First-principles data

Calculations on cubic IrBiSe [P2_13] with DFT-HSE06 yield a cell volume (12 atoms) of 250.5 Å³.
With DFT-r2SCAN, we obtain for cubic strontium lutetium oxide (SrLu2O4) [Fd-3m] a unit cell volume (56 atoms) of 887.0 Å³.
Calculations on monoclinic AgTl3Te2 [P2_1/c] with PET-OMAD-S (machine-learned potential) yield a conventional cell volume (24 atoms) of 711.2 Å³.
Calculations on trigonal bismuth oxysulphide (Bi2O2S) [P-3m1] with DFT-PBEsol yield a unit cell volume (5 atoms) of 90.96 Å³.
With DFT-r2SCAN, we obtain for trigonal Sn2C3Si3 [P3m1] a volume of the conventional unit cell of 138.9 Å³, a number of formula units Z of 1 and a volume per atom of 17.36 Å³.
With DFT-r2SCAN, we obtain for monoclinic Ba3Sr6Ca [P2_1/m] a unit cell volume of 1157 Å³ and a number of formula units Z of 2.
With DFT-PBEsol, we obtain for tetragonal In4N2PAs [I-4] a conventional cell volume (Z = 2) of 325.2 Å³ and a volume per atom of 20.33 Å³.
With DFT-r2SCAN, we obtain for hexagonal Hf6PtTe2 [P-62m] a cell volume (Z = 1) of 189.0 Å³.
With r2SCAN+rVV10, we obtain for Cs2Pt3Se4 [Fmmm] a cell volume V of 1026 Å³ and a number of formula units Z of 4.
Calculations on Ti6Al2InN3 [C2/m] with DFT-r2SCAN yield a unit cell volume (Z = 2) of 325.2 Å³ and a volume per atom of 13.55 Å³.
Calculations on trigonal ordered Ga0.75Al0.25Sb0.125As0.875 [P3m1] with DFT-PBEsol yield a volume of the unit cell of 376.0 Å³, a number of atoms in the cell of 16 and a volume per atom of 23.50 Å³.
Calculations on orthorhombic ScTiAu2 [Pmma] with DFT-HSE06 (remark: doubtful: the cell isn't fully relaxed) yield a volume of the unit cell (8 atoms) of 146.2 Å³.